Calculated properties

At the r2SCAN+rVV10 level, La4Se3Zn [#139] shows a formation enthalpy of -1.77 eV per atom.
At the r2SCAN+D3(BJ) level, HfZr2S2TeSe3 [Cm] shows a formation enthalpy of -1.58 eV per atom.
At the r2SCAN level, SrPd(PO4)2 [P-3] shows a formation enthalpy of -2.15 eV per atom.
According to r2SCAN, Al4Pd2Sr3 [#12] has a formation enthalpy of -0.52 eV per atom.
According to r2SCAN, Ba2Ti2O5 [P4/mmm] has a formation enthalpy of -3.14 eV per atom.
At the r2SCAN level, Sr4RhAg2 [C2/m] shows a formation enthalpy of -0.21 eV per atom.
At the r2SCAN level, CrIr4Ru [#12] shows a formation enthalpy of -0.10 eV per atom.
According to r2SCAN+rVV10, MgSnTe2 [#166] has a formation enthalpy of -0.60 eV per atom.
At the PBEsol level, Cl6TiY [#225] shows a formation enthalpy of -1.88 eV per atom.
At the PET-MAD-S 1.6 (machine-learned potential) level, Au2GeSe3 [#36] (remark: doubtful: it relaxed to a cell whose proportions differ from the given one's by over 8%) shows a formation enthalpy of -0.14 eV per atom.
According to r2SCAN, AuCuLa2 [#38] has a formation enthalpy of -0.52 eV per atom.
According to r2SCAN+rVV10, C17H14CuN3S [#2] has a formation enthalpy of 0.04 eV per atom.
At the MS2 level, In5GaAs6 [P31m] (remark: doubtful: it includes the strain energy of another functional's geometry) shows a formation enthalpy of -0.24 eV per atom.
At the r2SCAN level, AlHf2W3 [#194] shows a formation enthalpy of -0.18 eV per atom.
According to MACE-MPA-0 (machine-learned potential), AuCl2Cs3 [#139] has a formation enthalpy of -1.48 eV per atom.
According to HSE06, As4BeGe2Mg [#82] has a formation enthalpy of -0.25 eV per atom.